Computed values

Ni2GaS4 (Fd-3m) by HSE06 => unit cell volume 916.6 Å³, number of atoms in the cell 56
YScIn2N4 (P2/m) by PBEsol => volume of the unit cell 100.6 Å³, number of formula units Z 1